Computed values

When K₂SnF₆ (space group P3̄m1) is calculated with vdW-DF-cx, the cell volume per atom is 15.7 Å³ per atom.

When Au8Sn3Bi3 (space group C2/m) is calculated with DFT-r2SCAN, the cell volume per atom is 23.8 Å³ per atom.

We ran DFT-r2SCAN on La2RhIrGa (space group P4/nmm) and found that its cell volume per atom is 24.3 Å³ per atom.

When Fe3Co2 (space group P-3m1) (-1.5% biaxial strain in the (0001) plane) is calculated with MEAM (force field), the cell volume per atom is 12.7 Å³ per atom.

We ran DFT-HSE06 on Nb₂CrMn (space group Fm3̄m) and found that its cell volume per atom is 14.3 Å³ per atom.

We ran DFT-r2SCAN on Pr₆Fe₁₃Cd (space group I4/mcm) and found that its cell volume per atom is 19.7 Å³ per atom.

We ran r²SCAN+rVV10 on Cs2CuNbTe4 (space group Fddd) and found that its cell volume per atom is 38.7 Å³ per atom.

When Pt₂InSn (space group P6̄m2) is calculated with DFT-r2SCAN, the cell volume per atom is 20.3 Å³ per atom.

When TiWMn (space group I4mm) is calculated with DFT-HSE06, the cell volume per atom is 14.0 Å³ per atom.

When InGa₂P₃ (space group P3m1) (under biaxial strain of -1.6% in the (0001) plane) is calculated with SG4, the cell volume per atom is 21.2 Å³ per atom.

We ran DFT-r2SCAN on TiVIr₂ (space group Amm2) and found that its cell volume per atom is 14.3 Å³ per atom.

When BaMg2O3 (space group Immm) (at 8 GPa) is calculated with DFT-r2SCAN, the cell volume per atom is 12.4 Å³ per atom.

When PtSi3 (space group R-3m) is calculated with DFT-r2SCAN, the cell volume per atom is 17.6 Å³ per atom.

We ran DFT-r2SCAN on Mg₂BiS (space group R3̄m) and found that its cell volume per atom is 22.2 Å³ per atom.

We ran EAM (force field) on TiAl (space group Pnma) (remark: doubtful: it relaxed to a cell whose proportions differ from the given one's by over 8%) and found that its cell volume per atom is 17.1 Å³ per atom.

We ran DFT-r2SCAN on V₅Mn (space group Cmmm) and found that its cell volume per atom is 13.1 Å³ per atom.

When Zn₂SSe (space group P6₃mc) is calculated with DFT-r2SCAN, the cell volume per atom is 21.1 Å³ per atom.

We ran SevenNet-0+D3(BJ) (machine-learned potential) on CaCdSn₂O₆ (space group Imm2) and found that its cell volume per atom is 12.7 Å³ per atom.

We ran r²SCAN+rVV10 on HoMgFe₂Co₂ (space group Imm2) and found that its cell volume per atom is 14.6 Å³ per atom.

When Ti2N2O (space group Cmc21) is calculated with DFT-PBEsol, the cell volume per atom is 16.2 Å³ per atom.

When LuBiB₁₅C₁₁N₁₅H₂₆Te₃ (space group P1) is calculated with r²SCAN+rVV10, the cell volume per atom is 10.2 Å³ per atom.

We ran DFT-r2SCAN on NaLiTl₂F₈ (space group P2/m) and found that its cell volume per atom is 12.5 Å³ per atom.

When Co₂NiCuAl₄ (space group Amm2) is calculated with DFT-r2SCAN, the cell volume per atom is 11.8 Å³ per atom.

We ran DFT-r2SCAN on Sr₂In₃Sn (space group Cm) and found that its cell volume per atom is 30.3 Å³ per atom.